VW4Mo (C2/m) by DFT (r2SCAN) → average Bader charge of V 0.82 e, average Bader charge of W -0.22 e, average Bader charge of Mo 0.04 e
Ir4P4Y3 (Immm, orthorhombic) by DFT (r2SCAN) → average Bader charge of Y 1.82 e, average Bader charge of Ir -0.87 e, average Bader charge of P -0.49 e
NbRh4Ga3 (Pmma) by DFT (r2SCAN) → average Bader charge of Nb 1.43 e, average Bader charge of Rh -0.74 e, average Bader charge of Ga 0.51 e
C3Ti2Zr2 (C2/m, monoclinic) by DFT (r2SCAN) → average Bader charge of Zr 1.71 e, average Bader charge of Ti 1.45 e, average Bader charge of C -2.11 e
AlCuO8S2 (C2/m, monoclinic) by DFT (r2SCAN) → average Bader charge of Cu 0.79 e, average Bader charge of Al 2.64 e, average Bader charge of S 4.16 e, average Bader charge of O -1.47 e
C2GaNb4Si (P-6m2, hexagonal) by DFT (r2SCAN) → average Bader charge of Nb 1.32 e, average Bader charge of Ga -0.70 e, average Bader charge of Si -0.90 e, average Bader charge of C -1.85 e
C5H13ClN2O2S (P2_1/m, monoclinic) by r2SCAN+rVV10 → average Bader charge of C 0.19 e, average Bader charge of H 0.15 e, average Bader charge of O -1.39 e, average Bader charge of N -1.22 e, average Bader charge of S 3.11 e, average Bader charge of Cl -0.77 e
AlCe3S7V (P6_3, hexagonal) by DFT (r2SCAN) → average Bader charge of Ce 1.91 e, average Bader charge of Al 2.35 e, average Bader charge of V 1.29 e, average Bader charge of S -1.34 e
Ca6PdIn3 (P21/m) by DFT (r2SCAN) → average Bader charge of Ca 1.26 e, average Bader charge of Pd -2.23 e, average Bader charge of In -1.78 e
Ir4PtTi5 (P4/mmm, tetragonal) by DFT (r2SCAN) → average Bader charge of Ti 1.51 e, average Bader charge of Ir -1.54 e, average Bader charge of Pt -1.37 e
CuIr2Zn8 (Immm, orthorhombic) by DFT (r2SCAN) → average Bader charge of Ir -1.14 e, average Bader charge of Cu -0.14 e, average Bader charge of Zn 0.30 e
YZr2 (Cmcm, orthorhombic) by DFT (r2SCAN) → average Bader charge of Y 1.10 e, average Bader charge of Zr -0.55 e